## Sn3SbAs2 (I4/mmm)
r2SCAN+rVV10 results
cell volume (12 atoms): 302.9 Å³
volume per atom: 25.24 Å³

## pyrite-type magnesium ditelluride
PET-OMat-S (machine-learned potential) results
cell volume: 359.6 Å³
number of formula units Z: 4

## BeV3N (Cmcm)
DFT (r2SCAN) results
cell volume (20 atoms): 208.6 Å³
volume per atom: 10.43 Å³

## Hg6S5Se (P3m1)
Stillinger-Weber (force field) results
cell volume (12 atoms): 307.1 Å³
volume per atom: 25.59 Å³

## nickel carbodiimide (NiCN2) (P63/mmc)
r2SCAN+rVV10 results
cell volume: 77.36 Å³
number of atoms in the cell: 8

## Al3ScN4 (Amm2)
HISS results
cell volume: 186.1 Å³
number of formula units Z: 2
volume per atom: 11.63 Å³

## TiScSi2 (Pbcm)
DFT (r2SCAN) results
cell volume (Z = 4): 261.8 Å³

## AlPtNbTi (Pmmm)
DFT (r2SCAN) results
cell volume (Z = 1): 63.48 Å³

## lacunar spinel Nb4GaS8
hybrid DFT (HSE06) results
cell volume (52 atoms): 995.8 Å³

## Sc2Ba2O5 (P4/mmm)
hybrid DFT (HSE06) results
cell volume (9 atoms): 141.0 Å³

## InScTe2 (R-3m)
hybrid DFT (HSE06) results
cell volume (hexagonal axes): 372.2 Å³
number of atoms in the cell: 12

## InBiNb2O8 (I-4)
DFT (PBEsol) results
cell volume (24 atoms): 294.7 Å³